Simulation summary

VAlO4 (space group No. 152) by r2SCAN+U => net magnetic moment 0.0 μB/atom
Co5Ni3 (space group Cmmm), +1.5% uniaxial strain along [100] by PBEsol+SOC => net magnetic moment 1.3 μB/atom
In2Ni2Sc (space group No. 164) by r2SCAN meta-GGA => net magnetic moment 0.0 μB/atom
Sn2PuNaBr8 (space group No. 2) by r2SCAN+rVV10 => net magnetic moment 0.4 μB/atom